Computed values

Compound  Space group  Case  Functional  Result  measured
NdFe12B6  R-3m  -  DFT (r2SCAN)  ρ_calc 7.25 g cm⁻³  -
Ga4CuMn5  P4/mmm, no. 123  -  DFT (PBEsol)  ρ_calc 8.194 g cm⁻³; mean nearest-neighbour (NN) spacing 2.528 Å; unit-cell parameter a 2.998 Å; cell length c 13.92 Å; Mn-site bond distance averaged over the first neighbor shell 2.627 Å  -
PtTi2O6  Pbcn  -  DFT (r2SCAN)  ρ_calc 6.84 g cm⁻³; E_hull (compound itself excluded from the hull) 33 meV/atom; cohesive energy (E_coh) 5.96 eV atom⁻¹  -
Na3Sr2SbO6  Fddd  -  DFT (r2SCAN)  ρ_calc 4.64 g cm⁻³; E_hull (compound itself excluded from the hull) 7 meV/atom; cohesive energy (E_coh) 4.40 eV atom⁻¹  -
BiBa4SbO  I4mm, no. 107  -  r2SCAN+rVV10  ρ_calc 5.80 g cm⁻³; E_hull (compound itself excluded from the hull) -3 meV/atom; cohesive energy (E_coh) 4.22 eV atom⁻¹  -
Al3C2  P3m1, no. 156  no spin  DFT (r2SCAN)  ρ_calc 2.90 g cm⁻³; cohesive energy (E_coh) 5.38 eV atom⁻¹; electronic density of states at the Fermi level N(E_F) 0.031 per eV per atom  -
La2O3  R32  -  DFT (r2SCAN)  ρ_calc 6.04 g cm⁻³; cohesive energy (E_coh) 6.80 eV atom⁻¹  La2O3 (P-3m1): cohesive energy = 6.98 eV per atom (atomization enthalpy at 298 K, from measured heats, thermochemical cycle); La2O3 (hexagonal, P-3m1): density = 6.51 g/cm³ (X-ray)
Al8Hg  I4/mmm, no. 139  -  DFT (r2SCAN)  ρ_calc 4.611 g cm⁻³; mean nearest-neighbour (NN) spacing 2.799 Å; unit-cell parameter a 8.624 Å; cell length c 4.033 Å; mean distance d_avg of the 12 nearest atoms from the Hg site 2.909 Å  -